Calculations on triclinic NbCoF6 in P-1, No. 2 with r2SCAN+U yield a volume per atom of 13 Å^3/atom.